Calculated properties

Crystal & Symmetry & Functional & Result \\
\hline
PbSi$_{5}$Ge$_{6}$ & C222 & r2SCAN meta-GGA & conventional cell volume (24 atoms) 544.2 Å³ \\
sodium tantalum oxide (NaTa$_{3}$O$_{8}$) & P2$_{1}$/c & r2SCAN meta-GGA & unit cell volume 580.8 Å³; number of atoms in the cell 48 \\
LaH$_{2}$Br & C2/m & PET-MAD-S 1.6+D3(BJ) (machine-learned potential) & volume of the conventional unit cell (16 atoms) 296.4 Å³ \\
Zn$_{3}$Ru intermetallic & P6$_{3}$/mmc & DFT-LDA & volume of the conventional unit cell 102.1 Å³; number of atoms in the cell 8 \\
scheelite-type WPbO$_{4}$ & I4$_{1}$/a & GGA-PBEsol & conventional cell volume 351.0 Å³; number of formula units Z 4 \\
TaPt & P4/mmm & r2SCAN meta-GGA & cell volume (2 atoms) 32.26 Å³ \\
Mg2Zn4TeSSe4 & C2/m, No. 12 & r2SCAN+rVV10 & unit-cell volume 470.3 Å³; number of formula units Z 2 \\
Al2LuO6Y & I-42m, no. 121 & MACE-MPA-0 (machine-learned potential) & conventional cell volume 202.3 Å³; number of formula units Z 2 \\